First-principles data

Ta2NbW intermetallic (P4/mmm) by DFT (r2SCAN) => hyperbolic bandwidth 0.00 eV, average interband ε₂ between 800 and 2500 nm 21
BaSrSn intermetallic (Pnma), n-type conduction by r2SCAN with spin–orbit coupling (remark: The undoped crystal's own electrons and holes change the coefficient by 10 μV/K or more up to 10¹⁹ per cm³ at 600 K and up to 10²⁰ at 900 K, and the second set's often at heavier doping and lower temperature too. Those values hang on the gap, and on giving electrons and holes the same relaxation time. r2SCAN usually makes a gap too narrow. HSE06 gives these bands a gap of 0.33 eV) => maximum PF/τ at room temperature 6.5 ×10¹⁰ W/(m K² s), maximum PF/τ at 600 K 19 ×10¹⁰ W/(m K² s), maximum PF/τ at 900 K 33 ×10¹⁰ W/(m K² s)
L12 Fe3Ge by r2SCAN+DMFT at 600 K with a fixed double counting => minimum of the magnetic-ion character at the VBM and at the CBM (DMFT, 0 if gapless or if the gap is set by a wide band) 0.00 %
silver pyrosilicate (P2/c) by r2SCAN shifted to the HSE06 gap => refractive index n (λ → ∞) 2.19, electronic part of the relative permittivity (ε_el) 4.79, RI at 589 nm 2.37, birefringence Δn at long wavelengths 0.025, optical anisotropy Δn (589 nm) 0.092, direct-transition absorption onset at α = 1 × 10⁴ cm⁻¹ 2.15 eV
CaPd6Bi2 intermetallic (P-3m1) by DFT (r2SCAN) => interband imaginary permittivity ε″ at 3 eV 10, interband imaginary permittivity ε″ at 5 eV 6.3
Ca (100) [Fm-3m] deposited on C (100) [Fd-3m] by r2SCAN+rVV10 => shortest interatomic distance across the interface 2.40 Å
C11H7AuIN (P-1), at 2 GPa by HSE03 => calculated energy gap 3.0 eV
Sc4HfZrCo6 intermetallic (I4/mmm) by PBEsol+DMFT => max. long-lived d moment (PM state) 0.364 μ_B, maximum equal-time d-shell moment 1.457 μ_B, mass enhancement factor 1.649
CuBe2GaSe4 (I-42m), temperature: 300, mass of: Be, mass: 65.4 by Boltzmann equation in r2SCAN, with Be's mass set to 65.4 => off-diagonal share of the phonon thermal conductivity at room temperature from r2SCAN Boltzmann transport with one atomic species assigned a different mass 1.17 %, four-phonon scattering fraction for heat-carrying modes at room temperature from the Boltzmann transport equation with r2SCAN and an altered atomic mass for one element 9.3 %, mean free path Λ_50 at which the normalized cumulative κ_lat reaches 0.5 (r²SCAN BTE, one element's mass modified, T = 300 K) 115.6 nm, a-axis lattice thermal conductivity κ_lat at room temperature with mass substitution on one element (r2SCAN, phonon BTE) 13.42 W/(m K), κ_L along b at room temperature (r2SCAN, phonon BTE, modified mass for one element) 13.42 W/(m K), c-axis lattice thermal conductivity at room temperature from the Boltzmann transport equation in r2SCAN with the atomic mass of one element altered 12.44 W/(m K)
Ag14InAl intermetallic (Amm2) by DFT (r2SCAN) => calculated energy gap 0.0 eV
gahnite (zinc aluminate), (1 0 0) face by band alignment in G0W0 (on r2SCAN's bands) => surface ionisation potential of the most stable crystal face from one-shot GW 8.40 eV, surface EA (G0W0) 1.14 eV
gamma-BaAlF5 (P21), holes by HSE06 with spin–orbit coupling (remark: The holes are so heavy that they may hop rather than move in bands, which the calculation assumes) => maximum PF/τ at room temperature 7.3 ×10¹⁰ W/(m K² s), maximum PF/τ at 600 K 9.9 ×10¹⁰ W/(m K² s), maximum PF/τ at 900 K 12 ×10¹⁰ W/(m K² s)